Computed values

Compound & Symmetry & Functional & Result \\
\hline
Au4GaGe & P2/m & DFT (r2SCAN) & 5d-projected local density of states at the Fermi level per eV per gold atom 0.090; 4s-projected local density of states at the Fermi level per eV per gallium atom 0.14; 4p-projected local density of states at the Fermi level per eV per gallium atom 0.32; 4s-projected local density of states at the Fermi level per eV per germanium atom 0.062; 4p-projected local density of states at the Fermi level per eV per germanium atom 0.42 \\
Zr2Ag2Zn15 & R-3m & DFT (r2SCAN) & 4d-projected local density of states at the Fermi level per eV per zirconium atom 1.13; 4d-projected local density of states at the Fermi level per eV per silver atom 0.033; 3d-projected local density of states at the Fermi level per eV per zinc atom 0.007 \\
LaAu9Zn3 & C2/m & DFT (r2SCAN) & 5d-projected local density of states at the Fermi level per eV per lanthanum atom 0.79; 4f-projected local density of states at the Fermi level per eV per lanthanum atom 0.098; 5d-projected local density of states at the Fermi level per eV per gold atom 0.076; 3d-projected local density of states at the Fermi level per eV per zinc atom 0.007 \\
Ba3Ag2PuO9 & P-3m1 & DFT (r2SCAN) & 4d-projected local density of states at the Fermi level per eV per silver atom 0.35; 5d-projected local density of states at the Fermi level per eV per barium atom 0.003; 6d-projected local density of states at the Fermi level per eV per plutonium atom 0.008; 5f-projected local density of states at the Fermi level per eV per plutonium atom 0.25; 2p-projected local density of states at the Fermi level per eV per oxygen atom 0.11 \\
CaCu4Sn2 & I4/mcm & DFT (r2SCAN) & 3d-projected local density of states at the Fermi level per eV per calcium atom 0.28; 3d-projected local density of states at the Fermi level per eV per copper atom 0.093; 5s-projected local density of states at the Fermi level per eV per tin atom 0.042; 5p-projected local density of states at the Fermi level per eV per tin atom 0.46 \\
Ruddlesden-Popper Sr3Co2O7 & - & r2SCAN+U & 4d-projected local density of states at the Fermi level per eV per strontium atom 0.003; 3d-projected local density of states at the Fermi level per eV per cobalt atom 0.087; 2p-projected local density of states at the Fermi level per eV per oxygen atom 0.099 \\
CoRh2Zn & P4/mmm & DFT (r2SCAN) & 3d-projected local density of states at the Fermi level per eV per cobalt atom 0.81; 4d-projected local density of states at the Fermi level per eV per rhodium atom 0.70; 3d-projected local density of states at the Fermi level per eV per zinc atom 0.016 \\
Rb3GaPb4 & Pmmn & DFT (r2SCAN) & 4s-projected local density of states at the Fermi level per eV per gallium atom 0.038; 4p-projected local density of states at the Fermi level per eV per gallium atom 0.53; 6s-projected local density of states at the Fermi level per eV per lead atom 0.031; 6p-projected local density of states at the Fermi level per eV per lead atom 0.40 \\
Y2Ni4CuGe3 & P-4m2 & DFT (r2SCAN) & 4d-projected local density of states at the Fermi level per eV per yttrium atom 0.71; 3d-projected local density of states at the Fermi level per eV per nickel atom 0.68; 3d-projected local density of states at the Fermi level per eV per copper atom 0.19; 4s-projected local density of states at the Fermi level per eV per germanium atom 0.038; 4p-projected local density of states at the Fermi level per eV per germanium atom 0.46 \\
Y2RhPd3Ge4 & P-4m2 & DFT (r2SCAN) & 4d-projected local density of states at the Fermi level per eV per yttrium atom 0.76; 4d-projected local density of states at the Fermi level per eV per rhodium atom 0.82; 4d-projected local density of states at the Fermi level per eV per palladium atom 0.27; 4s-projected local density of states at the Fermi level per eV per germanium atom 0.053; 4p-projected local density of states at the Fermi level per eV per germanium atom 0.39 \\
YAgAs2 & P4/nmm & DFT (r2SCAN) & 4d-projected local density of states at the Fermi level per eV per yttrium atom 0.13; 4d-projected local density of states at the Fermi level per eV per silver atom 0.045; 4s-projected local density of states at the Fermi level per eV per arsenic atom 0.021; 4p-projected local density of states at the Fermi level per eV per arsenic atom 0.28 \\
Pd7AlGe2 & I4/mmm & DFT (r2SCAN) & 4d-projected local density of states at the Fermi level per eV per palladium atom 0.18; 3p-projected local density of states at the Fermi level per eV per aluminum atom 0.32; 4s-projected local density of states at the Fermi level per eV per germanium atom 0.061; 4p-projected local density of states at the Fermi level per eV per germanium atom 0.37 \\
VIrB3 & Cmcm & DFT (r2SCAN) & 3d-projected local density of states at the Fermi level per eV per vanadium atom 1.14; 5d-projected local density of states at the Fermi level per eV per iridium atom 0.26; 2p-projected local density of states at the Fermi level per eV per boron atom 0.044 \\
Y6Si2AsTe3 & C2/m & r2SCAN+rVV10 & 4d-projected local density of states at the Fermi level per eV per yttrium atom 0.32; 3p-projected local density of states at the Fermi level per eV per silicon atom 0.077; 4s-projected local density of states at the Fermi level per eV per arsenic atom 0.001; 4p-projected local density of states at the Fermi level per eV per arsenic atom 0.042; 5s-projected local density of states at the Fermi level per eV per tellurium atom 0.001; 5p-projected local density of states at the Fermi level per eV per tellurium atom 0.048 \\